Calculated properties

Q: What does r²SCAN give for tetragonal Co₈Ti [I4/mmm]?
A: The formation energy relative to the convex hull is 43 meV atom⁻¹, the E_coh is 4.77 eV atom⁻¹, the total DOS at the Fermi energy is 0.69 per eV per atom, the unenhanced Sommerfeld coefficient γ is 14.49 mJ/(mol K²) and the density is 8.51 g/cm³.

Q: What does r²SCAN give for hexagonal Ca₁₀V₃O₂₄P₃F₂ [P6̄]?
A: The vibrational contribution to the entropy at 50 K is 55 J/(mol K), the vibrational contribution to the entropy at 100 K is 214 J/(mol K), the vibrational contribution to the entropy at 200 K is 554 J/(mol K), the vibrational contribution to the entropy at 298 K is 832 J/(mol K), the vibrational contribution to the entropy at 600 K is 1436 J/(mol K) and the vibrational contribution to the entropy at 1000 K is 1936 J/(mol K).